Calculated properties

Calculations on LaCo (I4$_{1}$/amd, No. 141) with r2SCAN yield a unit cell volume (16 atoms) of 395.0 Å³.

With r²SCAN+rVV10, we obtain for Bi$_{2}$Se$_{2}$S (Pnma, No. 62) a unit cell volume (Z = 4) of 550.6 Å³.